[r²SCAN] MnCo₄Te₆ (space group No. 148) (remark: not the ground state): total magnetization per formula unit = 7.40 μ_B
[HISS] ZrCrP (space group Pnma): total magnetization per formula unit = 0.00 μ_B
[r2SCAN+rVV10] MgZn4O5 (space group I-4m2): total magnetization per formula unit = 0.00 μ_B
[GGA-PBEsol] V₂CrCo (space group No. 123): total magnetization per formula unit = 0.81 μ_B
[r2SCAN+rVV10] CaRu₂SiAs (space group No. 129): total magnetization per formula unit = 0.00 μ_B
[r²SCAN] CuNiTe₃ (space group No. 36): total magnetization per formula unit = 0.00 μ_B
[HSE06] YF₃ (yttrium fluoride) (space group No. 176): total magnetization per formula unit = 0.00 μ_B
[HSE06] Cs₂Mg₃S₄ (space group No. 21): total magnetization per formula unit = 0.00 μ_B
[r2SCAN+U] olivine FePO4 (space group Pnma): total magnetization per formula unit = 0.00 μ_B
[LDA+SOC] ZnMn₃Te₄ (space group No. 160) (remark: not the ground state): total magnetization per formula unit = 14.63 μ_B
[r²SCAN] K₂CuSi₄O₁₀ (space group No. 11): total magnetization per formula unit = 0.00 μ_B
[r²SCAN] Au₆In₅GeSe₁₂ (space group No. 1): total magnetization per formula unit = 0.00 μ_B
[LDA] GdTi₂Mn₃ (space group No. 123) (remark: not the ground state): total magnetization per formula unit = 10.23 μ_B
[r2SCAN+rVV10] BeInAlTe₄ (space group No. 82): total magnetization per formula unit = 0.00 μ_B
[PBE+D3] cubic titanium hydride: total magnetization per formula unit = 0.00 μ_B
[GGA-PBEsol] V2NbMoO8 (space group Cmmm) (remark: another spin order may be lower): total magnetization per formula unit = 3.56 μ_B